In2SbTe3 (#71); r2SCAN+rVV10; magnetic moment 0.00 μB per formula unit
Fe4CoNiB4 (#12); DFT (PBEsol) (remark: another spin order may be lower); magnetic moment 7.31 μB per formula unit
TiCoRhIr (#47); r2SCAN meta-GGA; magnetic moment 0.00 μB per formula unit
Sr14Ge11N6 (#31); r2SCAN+rVV10; magnetic moment 0.00 μB per formula unit
AgCo (R-3m); vdW-DF2 (remark: another spin order may be lower); magnetic moment 1.68 μB per formula unit
HfTeS (Cm); r2SCAN+rVV10; magnetic moment 0.00 μB per formula unit
BaScSb (I4/mmm); r2SCAN+rVV10; magnetic moment 0.91 μB per formula unit
HfSnO3 (#14); HSE06 hybrid DFT; magnetic moment 0.00 μB per formula unit
Li2MgS2 (#115); HSE06 hybrid DFT; magnetic moment 0.00 μB per formula unit
Rb2Li3FeO4 (Ibam); r2SCAN meta-GGA (remark: another spin order may be lower); magnetic moment 5.0 μB per formula unit
Fe2Pt2Ni5 (#12); vdW-DF-cx; magnetic moment 9.59 μB per formula unit
PdCrF6 (P-1); r2SCAN+U+rVV10; magnetic moment 0.00 μB per formula unit
Mn2GeC (P63/mmc); DFT (PBEsol); magnetic moment 0.00 μB per formula unit
Li5Ga7Al3Sn5Sb5 (#25); r2SCAN+rVV10; magnetic moment 0.00 μB per formula unit
MnPtTe2 (#51); vdW-DF-cx (remark: another spin order may be lower); magnetic moment 3.24 μB per formula unit
RuCuGe24Si32P6 (P1); r2SCAN meta-GGA; magnetic moment 0.00 μB per formula unit
CoPtNi (P3m1); DFT (PBEsol) (remark: another spin order may be lower); magnetic moment 2.72 μB per formula unit
KNaEuNbO5 (#129); HSE06 hybrid DFT (remark: other calculations of this phase find no net moment); magnetic moment 6.00 μB per formula unit
RuCoCuAl (F-43m); DFT-LDA (remark: another spin order may be lower); magnetic moment 1.32 μB per formula unit
Y2MoO6 (#19); r2SCAN+U; magnetic moment 0.00 μB per formula unit
Zn2Ge3As2Te (#115); r2SCAN+rVV10; magnetic moment 0.00 μB per formula unit
RbIn5S8 (#12); r2SCAN+rVV10; magnetic moment 0.00 μB per formula unit
C15 HfCo2 (#227); r2SCANh; magnetic moment 2.10 μB per formula unit
PbV2SnO7 (#46); r2SCAN meta-GGA; magnetic moment 0.00 μB per formula unit